Simulation summary

According to DFT (r2SCAN), YIrTeS2 (Pnma, #62) has a theoretical lowest direct bandgap of 1.16 eV and a theoretical Eg (with SOC) of 0.88 eV.

According to hybrid DFT (HSE06), K3Re2NCl10 (I4/mmm, #139) has a theoretical lowest direct bandgap of 2.18 eV.

At the hybrid DFT (HSE06) level, CaRuO4 (P-1, #2) shows a theoretical lowest direct bandgap of 2.30 eV.

At the r²SCAN+rVV10 level, Sr2GaO3Br (P4/nmm, #129) shows a theoretical lowest direct bandgap of 3.57 eV.

According to hybrid DFT (HSE06), Cs3NbF7 (Cm) has a theoretical lowest direct bandgap of 2.20 eV.

At the hybrid DFT (HSE06) level, CeGaBr (P-3m1, #164) shows a theoretical lowest direct bandgap of 0.35 eV.

At the hybrid DFT (HSE06) level, Li2CaThS4 (P2/m) shows a theoretical lowest direct bandgap of 2.96 eV, a theoretical Eg (with SOC) of 2.95 eV and a theoretical minimum direct band gap with spin-orbit coupling of 2.95 eV.

According to r²SCAN+rVV10, Rb2Cu2HgCl6 (C2/m, #12) has a theoretical lowest direct bandgap of 0.50 eV and a theoretical Eg (with SOC) of 0.49 eV.